Computed values

When AlMoFe₂ [P4/mmm] is calculated with r2SCAN, the average Fe Bader charge is -0.69 e, the average Mo Bader charge is 0.13 e and the average Al Bader charge is 1.25 e.
When C16H12ClNOS [P-1] is calculated with r2SCAN+rVV10, the average C Bader charge is 0.09 e, the average H Bader charge is 0.10 e, the average O Bader charge is -1.23 e, the average N Bader charge is -1.33 e, the average S Bader charge is 0.16 e and the average Cl Bader charge is -0.27 e.
We ran r2SCAN+rVV10 on Sn₃Pb₂CaTe₆ [C2/m] and found that its average Ca Bader charge is 1.46 e, its average Pb Bader charge is 0.73 e, its average Sn Bader charge is 0.75 e and its average Te Bader charge is -0.86 e.
When AuLuSi [P6̄m2] is calculated with r2SCAN, the average Lu Bader charge is 1.72 e, the average Au Bader charge is -1.50 e and the average Si Bader charge is -0.22 e.
When Fe₆Mo₂P₃ [Pmmn] is calculated with r2SCAN, the average Mo Bader charge is 0.68 e, the average Fe Bader charge is 0.27 e and the average P Bader charge is -0.99 e.
When VAgP₂O₇ [P2₁/c] is calculated with r2SCAN+U, the average Ag Bader charge is 0.75 e, the average V Bader charge is 2.08 e, the average P Bader charge is 3.88 e and the average O Bader charge is -1.51 e.
When VGe [Cmcm] is calculated with r2SCAN, the average V Bader charge is 0.80 e and the average Ge Bader charge is -0.80 e.
When Nb14MoZn [P4/mmm] is calculated with r2SCAN, the average Nb Bader charge is 0.10 e, the average Mo Bader charge is -0.66 e and the average Zn Bader charge is -0.71 e.
When Nb₂SeSBr₂ [Imm2] is calculated with r2SCAN, the average Nb Bader charge is 1.45 e, the average Se Bader charge is -0.76 e, the average S Bader charge is -0.92 e and the average Br Bader charge is -0.61 e.
When C₁₂H₇CeN₂O₇ [Cc] is calculated with r2SCAN+rVV10, the average Ce Bader charge is 2.30 e, the average C Bader charge is 0.57 e, the average O Bader charge is -1.27 e, the average N Bader charge is -1.33 e and the average H Bader charge is 0.33 e.
When IrRuLaB₂ [I4̄m2] is calculated with r2SCAN, the average La Bader charge is 1.64 e, the average Ru Bader charge is -0.32 e, the average Ir Bader charge is -0.84 e and the average B Bader charge is -0.24 e.
We ran r2SCAN on CrGa₃Mg₂S₈ [R3̄m] and found that its average Mg Bader charge is 1.67 e, its average Ga Bader charge is 1.41 e, its average Cr Bader charge is 1.45 e and its average S Bader charge is -1.13 e.